Calculations on Ba2Bi3SbO8 (Cm) with rev-vdW-DF2 yield a unit cell volume (Z = 2) of 560.5 Å³. With r2SCAN, we obtain for Hf$_{2}$Ti (Pnma, #62) a volume of the conventional unit cell of 248.8 Å³ and a number of formula units Z of 4.